Computed values

SnBiSbS4 (space group I-4m2) / PET-OMAD-S+D3(BJ) (machine-learned potential) / cell volume V (14 atoms): 332.7 Å³